Formula	Space group	Theory	Remark	Result
VNi	P4/mmm	PET-OMat-S (machine-learned potential)	-	cell volume 23.71 Å³; number of formula units Z 1
CuCd2InSe4	I-42m	r²SCAN+rVV10	-	cell volume (16 atoms) 419.7 Å³
Ca2Rh5Ga2Sn	P4/mbm	r2SCAN	-	unit cell volume 340.6 Å³; number of formula units Z 2
ZrNb3N4	P-6m2	r2SCAN	-	volume of the conventional unit cell (Z = 1) 89.60 Å³; volume per atom 11.20 Å³
high-temperature clinoenstatite (MgSiO3)	-	PBE	-	unit cell volume 445.9 Å³; number of formula units Z 8
Be3SbP4	P21/m	r²SCAN+rVV10	-	volume of the unit cell 555.2 Å³; number of atoms in the cell 32; volume per atom 17.35 Å³
XA-type Cr2CoAl	-	PBE	doubtful	volume of the conventional unit cell 188.0 Å³; number of formula units Z 4
CuAuZn intermetallic	I4mm	r2SCAN	-	unit cell volume 85.08 Å³; number of formula units Z 2; volume per atom 14.18 Å³
barium strontium copper oxide BaSrCuO3	C2/m	r2SCAN	-	unit-cell volume 377.0 Å³; number of formula units Z 4; volume per atom 15.71 Å³
silver selenide AgSe	F-43m	MACE-MPA-0 (machine-learned potential)	-	unit cell volume (8 atoms) 221.8 Å³
ordered In0.4Ga0.6As0.6Sb0.4	Imm2	PET-OMat-S+D3(BJ) (machine-learned potential)	-	unit cell volume 549.0 Å³; number of atoms in the cell 20
hexagonal ReB2	-	PW91	-	unit cell volume 55.33 Å³; number of atoms in the cell 6
Al3Si4Sb3	P1	r²SCAN+rVV10	-	unit cell volume (80 atoms) 2058 Å³
manganese gallium antimonide Mn2GaSb	P4/nmm	r2SCAN	-	volume of the conventional unit cell (8 atoms) 174.6 Å³; volume per atom 21.82 Å³
SiSTe	P2/m	LDA	-	unit cell volume 132.4 Å³; number of atoms in the cell 6
rutile HfO2	P42/mnm	LDA	-	unit cell volume (Z = 2) 72.37 Å³
CaB2C2	I4/mcm	r²SCAN+rVV10	-	unit cell volume 209.4 Å³; number of formula units Z 4
titanium niobium nitride TiNbN2	P63/mmc	r2SCAN	-	volume of the conventional unit cell (Z = 2) 80.72 Å³
lithium calcium gold germanide LiCaAuGe	F-43m	r2SCAN	-	volume of the conventional unit cell 296.5 Å³; number of atoms in the cell 16
ordered Mg0.5Zn0.5Sn0.5Ge0.5O3	R3	r2SCAN	-	cell volume (hexagonal axes, 30 atoms) 317.6 Å³; volume per atom 10.59 Å³
potassium thallium neptunium bromide K2TlNpBr6	P21/c	r²SCAN+rVV10	-	volume of the conventional unit cell 714.4 Å³; number of atoms in the cell 20
sodium copper titanium selenide NaCu3TiSe4	P-43m	HSE06	-	unit-cell volume 206.2 Å³; number of atoms in the cell 9
elpasolite Cs2NaYCl6	-	PBEsol	-	volume of the conventional unit cell (Z = 4) 1208 Å³
La2C2N	C2/m	r2SCAN	-	conventional cell volume 177.6 Å³; number of formula units Z 2; volume per atom 17.76 Å³